First-principles data

1. (10-11)-oriented Co5Ge3 surface (space group P63/mcm, No. 193), d_slab = 3.7 Å: DFT (PBEsol) DOS within ~0.2 eV of EF 1.195 states/eV per atom, spin polarisation in the vicinity of the Fermi level -54.64 %, maximum local spin moment 1.660 μ_B